Formula; Symmetry; Theory; Result
Au-In-Ga compound AuInGa3; P21/m; r²SCAN; "cell volume 203.7 Å³; number of atoms in the cell 10"
molybdenum oxide (MoO2); I4/m; r²SCAN+U; "volume of the unit cell (24 atoms) 351.6 Å³; volume per atom 14.65 Å³"
tantalum niobium oxide (Ta2NbO8); Cmm2; r²SCAN; "unit cell volume 314.6 Å³; number of formula units Z 2"
Hf-Ta-Nb compound HfTaNb; I4mm; PET-OMat-S (machine-learned potential); "cell volume V 118.0 Å³; number of formula units Z 2"
magnesium cadmium mercury selenide (MgCd3Hg2Se6); P3m1; PET-OMAD-S (machine-learned potential); "unit-cell volume 336.6 Å³; number of atoms in the cell 12"
LuTeF; R-3m; SevenNet-l3i5 (machine-learned potential); "unit cell volume (hexagonal axes) 423.8 Å³; number of formula units Z 6"
zirconium titanium platinum silicide (ZrTiPt2Si2); P-4m2; r²SCAN; "volume of the unit cell 107.5 Å³; number of atoms in the cell 6; volume per atom 17.92 Å³"
In4Al2B2Sb3As5; Amm2; PET-OMAD-S+D3(BJ) (machine-learned potential); conventional cell volume (Z = 2) 765.4 Å³
Hf-V-Pt compound Hf2VPt; P4/mmm; MACE-MPA-0 (machine-learned potential); volume of the conventional unit cell (Z = 1) 72.31 Å³
strontium iridium niobium oxide (Sr2IrNbO6); I4/m; r²SCAN+rVV10; "unit cell volume 250.2 Å³; number of formula units Z 2; volume per atom 12.51 Å³"
NaPBr4; Cmcm; PBE+D3(BJ); cell volume (24 atoms) 786.4 Å³
NOI; Pnma; r²SCAN+D4; "unit cell volume (Z = 4) 292.4 Å³; volume per atom 24.37 Å³"
indium gallium aluminum phosphide (InGa2AlP4); Amm2; GFN1-xTB (tight binding); "unit cell volume 366.7 Å³; number of formula units Z 2"
Ca-Cu compound Ca6Cu23; Fm-3m; r²SCAN; "cell volume V 1782 Å³; number of atoms in the cell 116; volume per atom 15.36 Å³"
Mg-Zn-La-Sn compound MgZn3La4Sn4; C2/m; r²SCAN; "unit cell volume 649.8 Å³; number of formula units Z 2"
In2Al2NAs3; Pm; WC; "cell volume V 172.3 Å³; number of atoms in the cell 8"
tin ruthenium selenide (SnRu2Se4); P1; r²SCAN+rVV10; "cell volume V 274.0 Å³; number of atoms in the cell 14; volume per atom 19.57 Å³"
cesium praseodymium aluminum oxide (Cs24Pr7AlO24); Cm; GGA-PBEsol; "conventional cell volume 3024 Å³; number of atoms in the cell 112; volume per atom 27.00 Å³"
1T-HfSe2; -; r²SCAN+rVV10; "conventional cell volume 75.59 Å³; number of formula units Z 1; volume per atom 25.20 Å³"
Mg2Cd3S3Se2; Imm2; GGA-PBEsol; "unit cell volume 502.4 Å³; number of formula units Z 2"
SiGeO4; C2; GGA-PBEsol; "cell volume V 510.6 Å³; number of formula units Z 6"
ReP3; Pnma; r²SCAN; "cell volume 248.3 Å³; number of formula units Z 4"
Pb4SnS4Se; Cm; PET-OMat-S (machine-learned potential); "cell volume V 544.9 Å³; number of atoms in the cell 20"
Ta-Mo compound Ta3Mo; Pmma; r²SCAN; "unit-cell volume 138.8 Å³; number of atoms in the cell 8; volume per atom 17.35 Å³"
calcium cobalt phosphide (Ca2Co3P4); I4/mmm; GGA-PBE; "volume of the conventional unit cell 556.6 Å³; number of atoms in the cell 36; volume per atom 15.46 Å³"
Ag2CdSiO4; Pc; r²SCAN+rVV10; "unit-cell volume 221.0 Å³; number of atoms in the cell 16"
cubic perovskite KZnF3; -; GGA-PBE; "unit cell volume 70.56 Å³; number of formula units Z 1; volume per atom 14.11 Å³"
Pd2InF7; P-1; r²SCAN; "unit cell volume 280.4 Å³; number of atoms in the cell 20"
Rb2CuBiF6; P4/mmm; GGA-PBEsol; "volume of the unit cell 187.0 Å³; number of formula units Z 1"
ruthenium cobalt oxide (RuCoO3); R-3; GGA-PBEsol; "conventional cell volume (hexagonal axes) 280.3 Å³; number of formula units Z 6"
Ta4InC2P; P-6m2; HSEsol; unit cell volume (8 atoms) 113.5 Å³
lead bismuth tin oxide (PbBi2SnO6); R3; LDA; "cell volume (hexagonal axes) 459.3 Å³; number of atoms in the cell 30; volume per atom 15.31 Å³"